DFT results

Ga5 Sc4 Zn2 in P2/m / DFT-r2SCAN / Sc 3d PDOS per atom integrated over occupied states 2.0 / occupied Sc 3d band center relative to the Fermi level -1.76 eV / Zn 3d PDOS per atom integrated over occupied states 9.9 / occupied Zn 3d band center relative to the Fermi level -7.57 eV / Ga 4s PDOS per atom integrated over occupied states 1.2 / occupied Ga 4s band center relative to the Fermi level -6.41 eV